Formula, Space group, Functional, Unit cell volume [Å³], Number of formula units Z, Volume per atom [Å³]
monoclinic Hf3Ti3Mo2Ga4, "C2/m, monoclinic", r2SCAN meta-GGA, 406.4, 2, 16.93